First-principles data

| formula | symmetry | case | method | remark | result |
|---|---|---|---|---|---|
| Be1 K4 P2 | R3̄m | native P interstitial | hybrid DFT (HSE06) | further charges may be stable | transition level above valence band (0/-1) 1.60 eV; transition level below conduction band (0/-1) 0.28 eV |
| Cl2 Hg2 O2 Sr1 | P2₁/c | Hg-on-Sr antisite | hybrid DFT (HSE06) | - | transition level above valence band (+2/+1) 0.08 eV; transition level below conduction band (+2/+1) 3.00 eV; transition level above valence band (+1/0) 0.34 eV; transition level below conduction band (+1/0) 2.75 eV |
| Be1 Mg1 O2 | Pna2₁ | Al at the Mg position | r2SCAN with HSE06 band edges | - | transition level above valence band (+1/0) 6.43 eV; transition level below conduction band (+1/0) 0.12 eV |
| Ga2 O9 Pr4 | P2₁/c | interstitial H | hybrid DFT (HSE06) | 4f levels left out | transition level above valence band (+1/-1) 3.82 eV; transition level below conduction band (+1/-1) 1.33 eV |
| Ba4 O10 Sn3 | I4/mmm | Sn-on-Ba antisite, site 4e at 0 0 0.3 | r2SCAN with HSE06 band edges | further charges may be stable | transition level above valence band (+2/0) 2.05 eV; transition level below conduction band (+2/0) 1.08 eV |
| wurtzite AlN | P63mc | Ge on Al's site next to a vacancy of N | PBE0 | Ge_Al–v_N(-4) may not be converged; a lower state of Ge_Al–v_N(-3) may be missing | transition level above valence band (-3/-4) 5.78 eV |
| chalcopyrite copper indium diselenide | - | F at the Se position | hybrid DFT (HSE06) | further charges may be stable | transition level above valence band (+1/0) 0.86 eV; transition level below conduction band (+1/0) 0.00 eV |
| Cu2ZnIn2S5 | Cm | Sn on In's site, site 2a at 0.6 0 0.6 | r2SCAN with HSE06 band edges | - | transition level above valence band (+1/0) 1.08 eV; transition level below conduction band (+1/0) 0.07 eV |
| andalusite (Al₂SiO₅) | - | Mn at the Al position, site 4e at 0 0 0.24 | r2SCAN with HSE06 band edges | - | transition level above valence band (+1/0) 2.09 eV; transition level below conduction band (+1/0) 4.73 eV; transition level above valence band (0/-1) 4.46 eV; transition level below conduction band (0/-1) 2.36 eV |
| strontium nitrate (Sr(NO₃)₂) | Pa3̄ | F at the O position | DD-RSH-CAM | - | transition level above valence band (+1/0) 4.01 eV; transition level below conduction band (+1/0) 5.26 eV; transition level above valence band (0/-1) 4.70 eV; transition level below conduction band (0/-1) 4.56 eV |
| Hf7 O16 Zr1 | P1 | Zr vacancy | hybrid DFT (HSE06) | - | transition level above valence band (+1/0) 1.09 eV; transition level below conduction band (+1/0) 4.81 eV; transition level above valence band (0/-1) 1.74 eV; transition level below conduction band (0/-1) 4.17 eV; transition level above valence band (-1/-2) 1.77 eV; transition level below conduction band (-1/-2) 4.14 eV |
| low-temperature germanium disulfide | Fdd2 | Sb at the Ge position, site 16b at 0.12 0.11 0.27 | hybrid DFT (HSE06) | - | transition level above valence band (+1/0) 1.82 eV; transition level below conduction band (+1/0) 1.70 eV; transition level above valence band (0/-1) 2.15 eV; transition level below conduction band (0/-1) 1.37 eV |
| zinc blende ZnS | - | Si at the S position | r2SCAN with HSE06 band edges | - | transition level above valence band (-1/-2) 2.64 eV; transition level below conduction band (-1/-2) 0.73 eV |
| hafnium titanate (HfTiO₄) | P1̄ | native Ti interstitial | hybrid DFT (HSE06) | further charges may be stable | transition level above valence band (+1/0) 4.71 eV; transition level below conduction band (+1/0) 0.24 eV |
| gallium arsenide (GaAs) | - | Be–vacancy complex (Be_Ga–V_Ga) | hybrid DFT (HSE06) | Be_Ga–v_Ga(0) can rearrange into a lower defect; the host may rearrange around Be_Ga–v_Ga(0); Be_Ga–v_Ga can rearrange into a lower defect | transition level above valence band (0/-1) 0.29 eV; transition level below conduction band (0/-1) 1.06 eV |
| N1 O1 Se2 Tb3 | C2/m | O vacancy | r2SCAN with HSE06 band edges | further charges may be stable; 4f levels left out | transition level above valence band (+2/+1) 1.66 eV; transition level below conduction band (+2/+1) 1.27 eV; transition level above valence band (+1/0) 2.36 eV; transition level below conduction band (+1/0) 0.58 eV |
| Mg2SeS | P3m1 | F on Se's site | r2SCAN with HSE06 band edges | further charges may be stable | transition level above valence band (+1/-1) 3.43 eV; transition level below conduction band (+1/-1) 0.43 eV |
| KGaH4 | Pnma | Sn on Ga's site | r2SCAN with HSE06 band edges | further charges may be stable | transition level above valence band (+1/-1) 4.00 eV; transition level below conduction band (+1/-1) 2.24 eV |
| Cd1 Mg1 O2 | Cm | In at the Cd position, site 2a at 0.51 0 0.51 | DD-RSH-CAM | - | transition level above valence band (+1/0) 3.68 eV; transition level below conduction band (+1/0) 0.06 eV |
| monoclinic hafnium oxide | P2₁/c | Nb–vacancy complex (Nb_Hf–V_Hf) | PBE0 | the host may rearrange around Nb_Hf–v_Hf(+1); Nb_Hf–v_Hf can rearrange into a lower defect | transition level above valence band (+1/-3) 2.18 eV |
| BaTeS3 | Pnma | La on Ba's site | hybrid DFT (HSE06) | - | transition level above valence band (+1/-1) 1.85 eV; transition level below conduction band (+1/-1) 0.83 eV |
| Mg3 Te4 Zn1 | P4̄3m | native Te interstitial | hybrid DFT (HSE06) | - | transition level above valence band (+2/+1) 0.10 eV; transition level below conduction band (+2/+1) 2.72 eV; transition level above valence band (+1/0) 0.30 eV; transition level below conduction band (+1/0) 2.52 eV; transition level above valence band (0/-2) 2.28 eV; transition level below conduction band (0/-2) 0.54 eV |
| silver metaphosphate (AgPO₃) | P2₁/c | native O interstitial | hybrid DFT (HSE06) | further charges may be stable | transition level above valence band (0/-1) 0.51 eV; transition level below conduction band (0/-1) 3.31 eV; transition level above valence band (-1/-2) 1.67 eV; transition level below conduction band (-1/-2) 2.15 eV |
| Cd1 Hg1 S1 Se1 | R3m | interstitial H | hybrid DFT (HSE06) | - | transition level above valence band (+1/0) 0.69 eV; transition level below conduction band (+1/0) 0.00 eV |
| Cd4TeSe3 | R3m | Te vacancy | r2SCAN+rVV10 with HSE06 band edges | further charges may be stable | transition level above valence band (+2/0) 0.15 eV; transition level below conduction band (+2/0) 0.77 eV |
| wollastonite-2M (calcium metasilicate) | - | native Si interstitial | r2SCAN with HSE06 band edges | - | transition level above valence band (+4/+2) 2.54 eV; transition level below conduction band (+4/+2) 4.17 eV; transition level above valence band (+2/0) 4.63 eV; transition level below conduction band (+2/0) 2.07 eV; transition level above valence band (0/-1) 4.91 eV; transition level below conduction band (0/-1) 1.80 eV |
| MgHg3Se4 | P-43m | Se vacancy | DD-RSH-CAM | further charges may be stable | transition level above valence band (+2/+1) 1.02 eV; transition level below conduction band (+2/+1) 0.01 eV; transition level above valence band (+1/0) 1.04 eV; transition level below conduction band (+1/0) 0.00 eV |
| AgInW2O8 | P2/c | Tm on Ag's site | r2SCAN with HSE06 band edges | further charges may be stable; 4f levels left out | transition level above valence band (+2/+1) 2.51 eV; transition level below conduction band (+2/+1) 1.01 eV |
| scandium(III) sulfide (Sc₂S₃) | C2/m | S vacancy, site 4i at 0.26 0 0.76 | hybrid DFT (HSE06) | further charges may be stable | transition level above valence band (+2/+1) 1.86 eV; transition level below conduction band (+2/+1) 0.06 eV; transition level above valence band (+1/0) 1.90 eV; transition level below conduction band (+1/0) 0.01 eV |
| wurtz-stannite Li₂CdSiS₄ | - | Si vacancy | r2SCAN with HSE06 band edges | further charges may be stable | transition level above valence band (+2/+1) 1.39 eV; transition level below conduction band (+2/+1) 2.48 eV; transition level above valence band (+1/0) 1.57 eV; transition level below conduction band (+1/0) 2.30 eV; transition level above valence band (0/-2) 1.84 eV; transition level below conduction band (0/-2) 2.02 eV |
| Al2 As1 Sb1 | I4̄2d | interstitial H | DD-RSH-CAM | - | transition level above valence band (+1/-1) 0.88 eV; transition level below conduction band (+1/-1) 1.03 eV |
| Cu2 Mo1 Se4 | P4̄2m | Sm at the Cu position | r2SCAN+rVV10 with HSE06 band edges | further charges may be stable; 4f levels left out | transition level above valence band (+2/+1) 0.42 eV; transition level below conduction band (+2/+1) 0.93 eV; transition level above valence band (+1/0) 1.14 eV; transition level below conduction band (+1/0) 0.21 eV |